Simulation summary

Task: estimate the r2SCAN+rVV10 result for tetragonal La2MoO6 (No. 121).
Answer: unit-cell volume (18 atoms) 295.0 Å³

Task: estimate the DFT (r2SCAN) result for Th3RhAl3Si2 (P-62m).
Answer: unit-cell volume (9 atoms) 189.7 Å³ and volume per atom 21.08 Å³

Task: estimate the PET-OMat-S (machine-learned potential) result for orthorhombic Al2CoTi (No. 65).
Answer: unit-cell volume (Z = 2) 111.0 Å³ and volume per atom 13.88 Å³

Q: What does DFT (r2SCAN) give for trigonal B9La (No. 164)?
A: The unit-cell volume (Z = 2) is 215.0 Å³.

Q: What does DFT (LDA) give for rhombohedral AlAsInSb (No. 160)?
A: The unit-cell volume (hexagonal axes) is 334.7 Å³ and the number of atoms in the cell is 12.

Q: What does DFT (r2SCAN) give for tetragonal Au2Cu4Pd (No. 115)?
A: The unit-cell volume (Z = 1) is 103.5 Å³.

Q: What does DFT-PBEsol give for antiperovskite InLa3O (No. 221)?
A: The unit-cell volume (Z = 1) is 125.7 Å³.

Q: What does DFT (r2SCAN) give for rhombohedral Hf2N5RbZr2 (No. 166)?
A: The unit-cell volume (hexagonal axes) is 404.7 Å³ and the number of formula units Z is 3.